Calculated properties

NaLi2Sc4W3Mo2Co2 (P4/mmm) by r2SCAN meta-GGA → formation energy -0.04 eV atom⁻¹
xenon tetrafluoride (I4/m), under 8 GPa pressure by rVV10 (remark: without LO-TO splitting) → highest phonon wavenumber at q = 0 (without LO–TO splitting) 506 cm^-1
FrLuCuS3 (Cmcm) by HSE06 hybrid DFT → calculated E_gap 0.52 eV
IrIn2 (I4/mcm), (101) facet, 6.4 Å thin film by HSE03+SOC → calculated E_gap 0.00 eV
Sc12Co5Sn (Immm) by r2SCAN meta-GGA → tin electric field gradient (V_zz) 4.41 ×10²¹ V/m², η of the EFG at Sn 0.93
Ag3Au2In (C2/c) by r2SCAN meta-GGA → Bader partial charge averaged over Ag sites 0.05 e, Bader partial charge averaged over Au sites -0.40 e, Bader partial charge averaged over In sites 0.66 e
Ca2BN (Pnma) by r2SCAN meta-GGA → average volume per atom 19.2 A^3/atom
PbSi7C2Ge6 (Imm2) by DFT (PBEsol) → electronic DOS in a window of about ±0.4 eV centered on the Fermi energy 0.243 states/eV per atom
NbW2CN2 (Cm) by DFT (PBEsol) → calculated E_gap 0.00 eV
Sm3SbO3 (C2/m) by r2SCAN meta-GGA → root-mean-square displacement of Sm along one axis at 298 K 0.077 Å, root-mean-square displacement of Sb along one axis at 298 K 0.085 Å, root-mean-square displacement of O along one axis at 298 K 0.088 Å
Sc2HfCu, thin (110)-oriented layer, ~9 Å thick, indexed on the ordered crystal's axes, outermost Cu replaced by Mn by HISS → vacuum work function 3.51 eV
BaCa2I6 (P-31m) by HISS → calculated E_gap 5.30 eV
CdZnSe2 (P-4m2), (001) surface, ending in half a plane of Cd over Se by r²SCAN+rVV10 → tensile surface stress τ averaged over in-plane directions 0.1 N/m
ThCoSb (F-43m) by r2SCAN meta-GGA → shear elastic modulus 51.2 GPa, Young's modulus (Y) 134 GPa, Poisson's ratio 0.31, theoretical density 9.98 g/cm3, incompressibility K 117 GPa, universal anisotropy 2.1
LaMn2O5 (Pbam) by HSE06 hybrid DFT → max. abs. magnetic moment per Mn atom (within atomic spheres) 3.28 μB
La2NiMnO6 (P21/c), at 600 K by r²SCAN+U → median phonon mean free path for heat conduction 11 nm, median heat-carrier speed 2.8 km/s, τ_median of heat-conducting phonons 3.4 ps